At the DFT-PBEsol level, orthorhombic La2Ni2Y (Cmmm) shows an atomic volume of 23.8 Å^3/atom.